Simulation summary

HfZrTiRh (Imm2)
functional: r²SCAN
Rh 4d orbital occupancy per atom: 8.3
mean energy of the filled rhodium 4d states measured from the Fermi level: -3.17 eV

C$_{10}$H$_8$I$_2$N$_2$O$_2$Pb (C2/c)
functional: r2SCAN+rVV10
Pb 6p orbital occupancy per atom: 1.3
lead 6p band centre (filled states only, valence band top at zero): -3.10 eV
C 2p orbital occupancy per atom: 2.6
carbon 2p band centre (filled states only, valence band top at zero): -5.32 eV
O 2p orbital occupancy per atom: 4.5
oxygen 2p band centre (filled states only, valence band top at zero): -3.35 eV

K$_2$Se$_6$Sn$_2$Zn (P4/ncc)
functional: r2SCAN+rVV10
Sn 5p orbital occupancy per atom: 2.1
Se 4p orbital occupancy per atom: 4.7
selenium 4p band centre (filled states only, valence band top at zero): -1.69 eV

CH$_3$EuO$_7$S (P4$_1$)
functional: r2SCAN+rVV10
Eu 5d orbital occupancy per atom: 1.1
europium 5d band centre (filled states only, valence band top at zero): -4.05 eV
Eu 4f orbital occupancy per atom: 6.2
europium 4f band centre (filled states only, valence band top at zero): -0.94 eV
H 1s orbital occupancy per atom: 0.5
hydrogen 1s band centre (filled states only, valence band top at zero): -6.18 eV

MnS$_4$Sc$_2$ (C2/m)
functional: r²SCAN
Mn 3d orbital occupancy per atom: 5.3
manganese 3d band centre (filled states only, valence band top at zero): -2.69 eV
Sc 3d orbital occupancy per atom: 1.6
S 3p orbital occupancy per atom: 4.9
sulfur 3p band centre (filled states only, valence band top at zero): -2.59 eV

Ag$_2$PuSe$_4$Tl$_2$ (C2/m)
functional: r2SCAN+rVV10
Tl 6s orbital occupancy per atom: 1.9
thallium 6s band centre (filled states only, valence band top at zero): -4.50 eV
Tl 6p orbital occupancy per atom: 1.0
Ag 4d orbital occupancy per atom: 9.8
silver 4d band centre (filled states only, valence band top at zero): -3.81 eV
Pu 6d orbital occupancy per atom: 2.4

CuNiSb$_2$Sr$_2$ (P$\bar{6}$m2)
functional: r2SCAN+rVV10
Ni 3d orbital occupancy per atom: 9.1
mean energy of the filled nickel 3d states measured from the Fermi level: -1.04 eV
Cu 3d orbital occupancy per atom: 9.8
mean energy of the filled copper 3d states measured from the Fermi level: -2.93 eV
Sb 5s orbital occupancy per atom: 1.7
mean energy of the filled antimony 5s states measured from the Fermi level: -9.42 eV

BaGeMoO5 (C2/c)
functional: r2SCAN+U
Ba 5p orbital occupancy per atom: 5.9
barium 5p band centre (filled states only, valence band top at zero): -11.85 eV
Ge 4s orbital occupancy per atom: 0.5
germanium 4s band centre (filled states only, valence band top at zero): -8.73 eV
Ge 4p orbital occupancy per atom: 1.0
germanium 4p band centre (filled states only, valence band top at zero): -5.70 eV